DFT results

DFT-r2SCAN run on tetragonal Pt2SrZn2 (I4/mmm, tetragonal) finished: shortest Pt–Zn distance = 2.53 angstrom, shortest Sr–Zn distance = 3.21 angstrom
DFT-r2SCAN run on orthorhombic CrRu3V4 (Pmmm, orthorhombic) finished: average Bader volume of V = 9.8 Å³, average Bader volume of Cr = 12.9 Å³, average Bader volume of Ru = 17.9 Å³